{"formula": "SrSnO₃", "sg": "R3̄", "xc": "optB88-vdW", "unit cell volume (hexagonal axes, Z = 6) [Å³]": 450.8}
{"formula": "Sn₂GeSi", "sg": "Pm", "xc": "DFT (PBEsol)", "unit cell volume [Å³]": 444.8, "number of formula units Z": 4}
{"formula": "Mo₂W₂ReS₉Te", "sg": "Cm", "xc": "rVV10", "unit cell volume [Å³]": 585.2, "number of formula units Z": 2}
{"formula": "NbV2O6", "sg": "Pmn21", "xc": "r2SCAN meta-GGA", "unit cell volume [Å³]": 190.4, "number of atoms in the cell": 18}